At the DFT-PBEsol level, ZnMoO4 (P21/c) shows a volume of the unit cell of 625.5 Å³ and a number of atoms in the cell of 24.

According to rVV10, CoNi3S4 (P-43m) has a volume of the unit cell (8 atoms) of 134.7 Å³.

At the DFT (r2SCAN) level, Sc5GeTe4 (I4/m) shows a volume of the unit cell (Z = 2) of 494.8 Å³.

At the DFT-PBEsol level, ordered Sn0.25Si0.75 (Cmcm) shows a volume of the conventional unit cell of 378.5 Å³ and a number of atoms in the cell of 16.

According to SG4, Pb2SnS3 (Immm) has a volume of the unit cell of 297.3 Å³ and a number of atoms in the cell of 12.

According to r²SCAN+D3(BJ), Zr3Ti3Te4 (Amm2) has a volume of the conventional unit cell of 472.5 Å³, a number of formula units Z of 2 and a volume per atom of 23.62 Å³.

According to DFT (r2SCAN), Ca2Ir3P (R-3m) has a unit cell volume (hexagonal axes) of 303.7 Å³ and a number of formula units Z of 3.

According to optB88-vdW, LiYTe2 (R3m) has a volume of the conventional unit cell (hexagonal axes, Z = 3) of 440.4 Å³ and a volume per atom of 36.70 Å³.

According to DFT-PBEsol, KCd4P3 (R-3m) has a cell volume V (hexagonal axes, Z = 3) of 569.7 Å³.

At the DFT (r2SCAN) level, double perovskite Cs2TlAgBr6 shows a volume of the conventional unit cell of 1388 Å³ and a number of atoms in the cell of 40.

At the MACE-MPA-0 (machine-learned potential) level, Ga2AlAs3 (Cc) shows a volume of the unit cell of 567.6 Å³ and a number of atoms in the cell of 24.

According to hybrid DFT (HSE06), Ni4Al5 (P-1) has a unit cell volume of 111.6 Å³ and a number of formula units Z of 1.

At the DFT (r2SCAN) level, Na5Li6Bi4 (P-43m) shows a unit cell volume of 349.2 Å³ and a number of formula units Z of 1.

At the DFT (r2SCAN) level, LiCu2O2 (Pnma) shows a volume of the unit cell (Z = 4) of 200.0 Å³.

At the r²SCAN+rVV10 level, RbBaMg3As3 (P4/nmm) shows a unit cell volume (Z = 2) of 422.7 Å³.

According to MACE-MPA-0 (machine-learned potential), TiCrC2 (P4/mmm) (remark: not the ground state) has a unit cell volume (Z = 1) of 36.72 Å³.